With r2SCAN+rVV10, we obtain for C18H16MnN5O4 [P-1, No. 2] a ratio of bulk to shear moduli (K/G) of 2.11, a speed of longitudinal sound waves of 3.92 km/s, a vt of 2.11 km/s, a Debye sound velocity vD of 2.36 km/s, a ΘD of 333 K and a minimum phonon thermal conductivity of 1.0 W/(m K). Calculations on YScPtAu [P4mm] with DFT (r2SCAN) (remark: metallic, and in good metals electrons carry most of the heat) yield a ratio of bulk to shear moduli (K/G) of 3.35, a speed of longitudinal sound waves of 3.90 km/s, a vt of 1.80 km/s, a Debye sound velocity vD of 2.03 km/s, a ΘD of 222 K and a minimum phonon thermal conductivity of 0.56 W/(m K). Calculations on Sr3SnS4 [I4/mmm, No. 139] with r2SCAN+rVV10 yield a ratio of bulk to shear moduli (K/G) of 1.71, a speed of longitudinal sound waves of 4.99 km/s, a vt of 2.86 km/s, a Debye sound velocity vD of 3.18 km/s, a ΘD of 317 K and a minimum phonon thermal conductivity of 0.67 W/(m K). Calculations on Mg2Pt3Si [R-3m] with DFT (r2SCAN) (remark: metallic, and in good metals electrons carry most of the heat) yield a ratio of bulk to shear moduli (K/G) of 2.27, a speed of longitudinal sound waves of 4.81 km/s, a vt of 2.53 km/s, a Debye sound velocity vD of 2.83 km/s, a ΘD of 335 K and a minimum phonon thermal conductivity of 0.86 W/(m K). With DFT (r2SCAN), we obtain for Ca2ZnSn3 [P63/mmc, No. 194] (remark: metallic, and in good metals electrons carry most of the heat) a ratio of bulk to shear moduli (K/G) of 1.58, a speed of longitudinal sound waves of 3.99 km/s, a vt of 2.34 km/s, a Debye sound velocity vD of 2.59 km/s, a ΘD of 256 K and a minimum phonon thermal conductivity of 0.53 W/(m K). With r2SCAN+rVV10, we obtain for LaY2Se3 [P-3m1, No. 164] (remark: metallic, and in good metals electrons carry most of the heat) a ratio of bulk to shear moduli (K/G) of 2.27, a speed of longitudinal sound waves of 4.63 km/s, a vt of 2.44 km/s, a Debye sound velocity vD of 2.72 km/s, a ΘD of 277 K and a minimum phonon thermal conductivity of 0.62 W/(m K). Calculations on BaMo2O4(PO4)2 [P21/c, No. 14] with DFT (r2SCAN) yield a ratio of bulk to shear moduli (K/G) of 1.64, a speed of longitudinal sound waves of 5.19 km/s, a vt of 3.01 km/s, a Debye sound velocity vD of 3.34 km/s, a ΘD of 418 K and a minimum phonon thermal conductivity of 1.1 W/(m K). With DFT (r2SCAN), we obtain for Y6RhGa2 [P-62m, No. 189] (remark: metallic, and in good metals electrons carry most of the heat) a ratio of bulk to shear moduli (K/G) of 2.39, a speed of longitudinal sound waves of 4.25 km/s, a vt of 2.20 km/s, a Debye sound velocity vD of 2.47 km/s, a ΘD of 249 K and a minimum phonon thermal conductivity of 0.55 W/(m K). With DFT (r2SCAN), we obtain for BaY2GeN4 [Cmcm, No. 63] a ratio of bulk to shear moduli (K/G) of 1.58, a speed of longitudinal sound waves of 6.45 km/s, a vt of 3.78 km/s, a Debye sound velocity vD of 4.19 km/s, a ΘD of 501 K and a minimum phonon thermal conductivity of 1.3 W/(m K). With DFT (r2SCAN), we obtain for Ir3Si7 [Im-3m, No. 229] a ratio of bulk to shear moduli (K/G) of 1.63, a speed of longitudinal sound waves of 6.56 km/s, a vt of 3.81 km/s, a Debye sound velocity vD of 4.23 km/s, a ΘD of 514 K and a minimum phonon thermal conductivity of 1.3 W/(m K). With DFT (r2SCAN), we obtain for CoIr4Ga3 [I4/mmm, No. 139] (remark: metallic, and in good metals electrons carry most of the heat) a ratio of bulk to shear moduli (K/G) of 2.37, a speed of longitudinal sound waves of 4.96 km/s, a vt of 2.58 km/s, a Debye sound velocity vD of 2.88 km/s, a ΘD of 360 K and a minimum phonon thermal conductivity of 0.99 W/(m K). With r2SCAN+rVV10, we obtain for C10H12BrNO3S [P21] a ratio of bulk to shear moduli (K/G) of 2.96, a speed of longitudinal sound waves of 3.07 km/s, a vt of 1.48 km/s, a Debye sound velocity vD of 1.67 km/s, a ΘD of 230 K and a minimum phonon thermal conductivity of 0.72 W/(m K). Calculations on Sr3ZnSb2O9 [P-3m1] with DFT (r2SCAN) yield a ratio of bulk to shear moduli (K/G) of 1.92, a speed of longitudinal sound waves of 6.43 km/s, a vt of 3.57 km/s, a Debye sound velocity vD of 3.97 km/s, a ΘD of 505 K and a minimum phonon thermal conductivity of 1.4 W/(m K). With DFT (r2SCAN), we obtain for AuRh2S4 [Fd-3m, No. 227] (remark: metallic, and in good metals electrons carry most of the heat) a ratio of bulk to shear moduli (K/G) of 5.65, a speed of longitudinal sound waves of 4.63 km/s, a vt of 1.75 km/s, a Debye sound velocity vD of 1.99 km/s, a ΘD of 226 K and a minimum phonon thermal conductivity of 0.66 W/(m K). Calculations on low-temperature tetragonal Pr2NiO4 with r2SCAN+U yield a ratio of bulk to shear moduli (K/G) of 2.83, a speed of longitudinal sound waves of 5.40 km/s, a vt of 2.65 km/s, a Debye sound velocity vD of 2.97 km/s, a ΘD of 373 K and a minimum phonon thermal conductivity of 1.1 W/(m K). Calculations on TiIrO4 [Pc, No. 7] with DFT (r2SCAN) yield a ratio of bulk to shear moduli (K/G) of 2.91, a speed of longitudinal sound waves of 6.87 km/s, a vt of 3.34 km/s, a Debye sound velocity vD of 3.75 km/s, a ΘD of 508 K and a minimum phonon thermal conductivity of 1.6 W/(m K). With r2SCAN+U, we obtain for Bi3CrO7 [C2221, No. 20] a ratio of bulk to shear moduli (K/G) of 2.07, a speed of longitudinal sound waves of 5.05 km/s, a vt of 2.74 km/s, a Debye sound velocity vD of 3.05 km/s, a ΘD of 382 K and a minimum phonon thermal conductivity of 1.0 W/(m K). With DFT (r2SCAN), we obtain for CaHfAs2 [R-3m, No. 166] (remark: metallic, and in good metals electrons carry most of the heat) a ratio of bulk to shear moduli (K/G) of 1.44, a speed of longitudinal sound waves of 4.75 km/s, a vt of 2.85 km/s, a Debye sound velocity vD of 3.15 km/s, a ΘD of 331 K and a minimum phonon thermal conductivity of 0.72 W/(m K). Calculations on GdWB4 [Pbam, No. 55] with DFT (r2SCAN) yield a ratio of bulk to shear moduli (K/G) of 1.10, a speed of longitudinal sound waves of 7.08 km/s, a vt of 4.54 km/s, a Debye sound velocity vD of 4.99 km/s, a ΘD of 673 K and a minimum phonon thermal conductivity of 1.8 W/(m K). Calculations on MgPdCuAl [F-43m, No. 216] with DFT (r2SCAN) (remark: metallic, and in good metals electrons carry most of the heat) yield a ratio of bulk to shear moduli (K/G) of 2.39, a speed of longitudinal sound waves of 5.44 km/s, a vt of 2.82 km/s, a Debye sound velocity vD of 3.16 km/s, a ΘD of 386 K and a minimum phonon thermal conductivity of 1.0 W/(m K). Calculations on TiPd4Cu [C2/m, No. 12] with DFT (r2SCAN) (remark: metallic, and in good metals electrons carry most of the heat) yield a ratio of bulk to shear moduli (K/G) of 3.26, a speed of longitudinal sound waves of 4.94 km/s, a vt of 2.31 km/s, a Debye sound velocity vD of 2.60 km/s, a ΘD of 318 K and a minimum phonon thermal conductivity of 0.90 W/(m K). Calculations on LaTaIr2Al [I-4m2, No. 119] with DFT (r2SCAN) (remark: metallic, and in good metals electrons carry most of the heat) yield a ratio of bulk to shear moduli (K/G) of 8.05, a speed of longitudinal sound waves of 3.87 km/s, a vt of 1.26 km/s, a Debye sound velocity vD of 1.44 km/s, a ΘD of 158 K and a minimum phonon thermal conductivity of 0.48 W/(m K). With DFT (r2SCAN), we obtain for CaZnAl [Pnma, No. 62] (remark: metallic, and in good metals electrons carry most of the heat) a ratio of bulk to shear moduli (K/G) of 1.49, a speed of longitudinal sound waves of 5.40 km/s, a vt of 3.22 km/s, a Debye sound velocity vD of 3.56 km/s, a ΘD of 382 K and a minimum phonon thermal conductivity of 0.85 W/(m K). With DFT (r2SCAN), we obtain for BaGa2 [Imma, No. 74] (remark: metallic, and in good metals electrons carry most of the heat) a ratio of bulk to shear moduli (K/G) of 1.32, a speed of longitudinal sound waves of 3.59 km/s, a vt of 2.21 km/s, a Debye sound velocity vD of 2.43 km/s, a ΘD of 245 K and a minimum phonon thermal conductivity of 0.51 W/(m K). Calculations on SrLa2Bi9 [P4/mmm, No. 123] with r2SCAN+rVV10 (remark: metallic, and in good metals electrons carry most of the heat) yield a ratio of bulk to shear moduli (K/G) of 3.44, a speed of longitudinal sound waves of 2.75 km/s, a vt of 1.26 km/s, a Debye sound velocity vD of 1.42 km/s, a ΘD of 134 K and a minimum phonon thermal conductivity of 0.30 W/(m K). Calculations on HfNiRhAu [Pmmm, No. 47] with DFT (r2SCAN) (remark: metallic, and in good metals electrons carry most of the heat) yield a ratio of bulk to shear moduli (K/G) of 2.16, a speed of longitudinal sound waves of 4.75 km/s, a vt of 2.54 km/s, a Debye sound velocity vD of 2.83 km/s, a ΘD of 341 K and a minimum phonon thermal conductivity of 0.89 W/(m K). With DFT (r2SCAN), we obtain for Zr2Fe2Si2C [C2/m, No. 12] (remark: metallic, and in good metals electrons carry most of the heat) a ratio of bulk to shear moduli (K/G) of 1.67, a speed of longitudinal sound waves of 7.01 km/s, a vt of 4.05 km/s, a Debye sound velocity vD of 4.49 km/s, a ΘD of 555 K and a minimum phonon thermal conductivity of 1.4 W/(m K). With r2SCAN+rVV10, we obtain for La5BiS4 [I4/mmm] (remark: metallic, and in good metals electrons carry most of the heat) a ratio of bulk to shear moduli (K/G) of 1.88, a speed of longitudinal sound waves of 4.55 km/s, a vt of 2.54 km/s, a Debye sound velocity vD of 2.83 km/s, a ΘD of 279 K and a minimum phonon thermal conductivity of 0.59 W/(m K). With r2SCAN+U, we obtain for TiTaO4 [I41md] a ratio of bulk to shear moduli (K/G) of 2.21, a speed of longitudinal sound waves of 7.13 km/s, a vt of 3.79 km/s, a Debye sound velocity vD of 4.24 km/s, a ΘD of 560 K and a minimum phonon thermal conductivity of 1.6 W/(m K). Calculations on Sc4NS2 [Cmmm, No. 65] with DFT (r2SCAN) (remark: metallic, and in good metals electrons carry most of the heat) yield a ratio of bulk to shear moduli (K/G) of 1.42, a speed of longitudinal sound waves of 7.41 km/s, a vt of 4.47 km/s, a Debye sound velocity vD of 4.94 km/s, a ΘD of 564 K and a minimum phonon thermal conductivity of 1.3 W/(m K). Calculations on Mn4Fe2GeSi [P-4m2] with DFT (r2SCAN) (remark: metallic, and in good metals electrons carry most of the heat) yield a ratio of bulk to shear moduli (K/G) of 1.72, a speed of longitudinal sound waves of 5.28 km/s, a vt of 3.02 km/s, a Debye sound velocity vD of 3.36 km/s, a ΘD of 432 K and a minimum phonon thermal conductivity of 1.2 W/(m K). With DFT (r2SCAN), we obtain for Ta2Ge [Pnma, No. 62] (remark: metallic, and in good metals electrons carry most of the heat) a ratio of bulk to shear moduli (K/G) of 1.94, a speed of longitudinal sound waves of 4.98 km/s, a vt of 2.75 km/s, a Debye sound velocity vD of 3.07 km/s, a ΘD of 356 K and a minimum phonon thermal conductivity of 0.89 W/(m K).